According to r2SCAN+SOC, InAlS3 [Cc] has a unit cell volume (Z = 4) of 487.5 Å³. According to DFT (r2SCAN), Sr3PuO6 [R-3, No. 148] has a unit cell volume (hexagonal axes) of 1037 Å³ and a number of atoms in the cell of 60. At the PET-OMat-S (machine-learned potential) level, Ni12AlSi3 [P4/mmm, No. 123] shows a unit cell volume (16 atoms) of 173.4 Å³. At the DFT-PBEsol level, Ta2Nb5P7 [C2/m, No. 12] shows a unit cell volume (28 atoms) of 445.2 Å³. At the DFT-PBE level, TiWAl2Co2 [C2221] shows a unit cell volume of 320.3 Å³, a number of atoms in the cell of 24 and a volume per atom of 13.35 Å³. At the DFT-PBEsol level, MgSrRh4 [F-43m, No. 216] shows a unit cell volume (24 atoms) of 411.2 Å³. According to DFT (r2SCAN), Mg2ZrPd2 [Cmmm, No. 65] has a unit cell volume of 190.2 Å³ and a number of formula units Z of 2. At the B3LYP level, Ba2B6O9(OH)4 [P21, No. 4] shows a unit cell volume of 517.5 Å³, a number of atoms in the cell of 50 and a volume per atom of 10.35 Å³. According to r2SCAN0, NaLuGeO4 [Pnma, No. 62] has a unit cell volume (28 atoms) of 368.8 Å³. At the HSE12 level, Ta3WO6 [R3, No. 146] shows a unit cell volume (hexagonal axes, Z = 3) of 333.7 Å³. According to DFT-PBEsol, H2PbO2 [Cm, No. 8] has a unit cell volume (Z = 4) of 233.1 Å³ and a volume per atom of 11.65 Å³. According to r2SCAN+rVV10, LaBi14TcO8Se16 [P4mm, No. 99] has a unit cell volume of 957.6 Å³ and a number of formula units Z of 1. At the DFT-PBE level, KNb4O6 [P4/mmm, No. 123] shows a unit cell volume (11 atoms) of 144.4 Å³. According to HISS, GePb2C2Sn [I-4m2] has a unit cell volume (12 atoms) of 258.1 Å³ and a volume per atom of 21.51 Å³. According to MACE-MPA-0 (machine-learned potential), ScWCo [Imma, No. 74] has a unit cell volume (Z = 4) of 190.6 Å³. According to DFT (r2SCAN), YSc2In3S6 [C2/m] has a unit cell volume of 568.2 Å³, a number of atoms in the cell of 24 and a volume per atom of 23.67 Å³. At the DFT (r2SCAN) level, Dy2NiAs2 [P63/mmc, No. 194] shows a unit cell volume (10 atoms) of 204.3 Å³ and a volume per atom of 20.43 Å³. According to MACE-MPA-0 (machine-learned potential), Na2AuNbO4 [P-6m2, No. 187] has a unit cell volume (8 atoms) of 125.4 Å³. According to DFT (r2SCAN), SrPd4SbP2 [P4/mmm, No. 123] has a unit cell volume of 147.0 Å³ and a number of atoms in the cell of 8. At the DFT-PBEsol level, Ta5Ru [Cmmm] shows a unit cell volume (Z = 2) of 202.2 Å³. According to MACE-MPA-0+D3(BJ) (machine-learned potential), LuAl3O6 [Cm, No. 8] has a unit cell volume of 215.9 Å³ and a number of atoms in the cell of 20. At the r2SCAN+rVV10 level, C22H18N4O4 [P-1, No. 2] shows a unit cell volume (Z = 1) of 425.8 Å³. According to DFT-PBEsol, Hg2SnGeAsP3 [P1, No. 1] has a unit cell volume of 194.0 Å³ and a number of atoms in the cell of 8. According to DFT-PBEsol, Pb5S2SeTe2 [C2/m, No. 12] has a unit cell volume of 582.5 Å³ and a number of formula units Z of 2. According to r2SCAN+rVV10, ScBi3Se4TeS [Cm, No. 8] has a unit cell volume (Z = 2) of 570.2 Å³. At the CHGNet 0.3.0 (machine-learned potential) level, cubic PbTiO3 shows a unit cell volume (5 atoms) of 62.82 Å³. According to DFT (r2SCAN), Sc2CoZn [P4/mmm, No. 123] has a unit cell volume (Z = 1) of 68.56 Å³ and a volume per atom of 17.14 Å³. According to PET-OMat (a learned potential that was trained on PBE), at its own relaxed structure and not DFT's, PrPt2 [Fd-3m] has a unit cell volume of 479.8 Å³ and a number of atoms in the cell of 24. At the PET-OMat-S (machine-learned potential) level, NiCd6 [R-3m, No. 166] shows a unit cell volume (hexagonal axes, 21 atoms) of 420.2 Å³ and a volume per atom of 20.01 Å³. According to DFT (r2SCAN), SnGe [R-3m, No. 166] has a unit cell volume (hexagonal axes) of 349.7 Å³ and a number of formula units Z of 6. At the PET-OMAD-S (machine-learned potential) level, ordered NbW0.5Mo0.5 [Cmm2, No. 35] shows a unit cell volume (8 atoms) of 131.7 Å³. At the MEAM (force field) level, L10 NiFe shows a unit cell volume (Z = 1) of 23.02 Å³.